First-principles data

When a SnInMg<sub>2</sub>Sr(100) slab (space group I4mm, tetragonal) (slab thickness = 4.7 Å) is calculated with r²SCAN+SOC, the work function φ is 3.43 eV.

We ran r²SCAN on Fe5Pd (space group Cmmm) and found that its ⟨q<sub>Bader</sub>⟩(Fe) is 0.16 e and its ⟨q<sub>Bader</sub>⟩(Pd) is -0.81 e.

We ran PET-MAD-S 1.6 (machine-learned potential) on CaPtN (space group P4/mmm) and found that its arithmetic mean of the Voigt and Reuss shear moduli is 53.33 GPa, its Hill Young's modulus E<sub>H</sub> is 137.4 GPa, its second-order elastic constant C<sub>11</sub> is 118.9 GPa, its second-order elastic constant C<sub>12</sub> is 50.77 GPa, its second-order elastic constant C<sub>13</sub> is 59.10 GPa and its second-order elastic constant C<sub>33</sub> is 616.3 GPa.

We ran r²SCAN on PtSi4P4 (space group P1) and found that its elastic constant C<sub>45</sub> is 2.4 GPa, its elastic constant C<sub>46</sub> is -1.9 GPa and its elastic constant C<sub>56</sub> is -4.9 GPa.

When SnBi4Se7 (space group P-3m1) is calculated with LDA, the arithmetic mean of the Voigt and Reuss shear moduli is 28.57 GPa, the Hill Young's modulus E<sub>H</sub> is 71.74 GPa, the second-order elastic constant C<sub>11</sub> is 96.88 GPa, the second-order elastic constant C<sub>12</sub> is 27.95 GPa, the second-order elastic constant C<sub>13</sub> is 33.96 GPa and the second-order elastic constant C<sub>33</sub> is 62.09 GPa.

We ran HSE06+BSE on ordered KSi<sub>0.5</sub>Ge<sub>0.5</sub>H<sub>3</sub> (space group Pm, monoclinic) and found that its lowest direct exciton binding energy is 0.636 eV, its optical gap (lowest bright exciton) is 2.609 eV and its n<sub>BSE</sub>(589 nm) is 2.459.

When orthorhombic iron tetraboride is calculated with r²SCAN, the interband contribution to ε<sub>2</sub> at 0.5 eV is 29, the interband contribution to ε<sub>2</sub> at 0.75 eV is 21, the interband contribution to ε<sub>2</sub> at 1 eV is 17, the interband contribution to ε<sub>2</sub> at 1.25 eV is 16, the interband contribution to ε<sub>2</sub> at 1.5 eV is 11 and the interband contribution to ε<sub>2</sub> at 2 eV is 5.3.

When InCaNaBr<sub>4</sub> (space group Imma, orthorhombic) is calculated with r²SCAN+rVV10, the electron effective mass m<sub>n</sub>* (density of states) is 2.0 m_e, the effective density of states in the conduction band at 300 K is 7e+19 cm^-3, the energy separation between the two lowest conduction bands is 0.12 eV, the hole effective mass is 1.4 m_e, the effective hole mass for density of states calculations is 4.3 m_e and the N<sub>V</sub> (300 K) is 2.2e+20 cm^-3.